[HSE06 hybrid DFT] B4 ZnO: HSE06 minimum same-k energy spacing from the lowest conduction band to the next near the conduction band minimum (up to 5 eV) = 4.60 eV